DFT results

amorphous C48B42Si10 at 2.847 g/cm³
functional: r2SCAN+rVV10
remark: a learned potential made the glass; the glass is under strong stress
scalar pressure P: 12.2 GPa